PBEsol+DMFT gives Ag7PdAl (space group Imm2) an electronic heat capacity coefficient γ of 7.209 mJ/(mol K²).

PBEsol+DMFT gives orthorhombic Al3Co2Ir (space group Cmmm) an electronic heat capacity coefficient γ of 7.482 mJ/(mol K²).